{"compound": "Mg-Cu-Au compound Mg3CuAu6", "space_group": "P2_1/m", "method": "r²SCAN", "EFG Vzz (Cu) [×10²¹ V/m²]": 1.53, "electric field gradient asymmetry η at the copper nucleus": 0.57, "magnitude of the Cu quadrupole coupling constant [MHz]": 8.15, "highest Cu NQR frequency [MHz]": 4.29}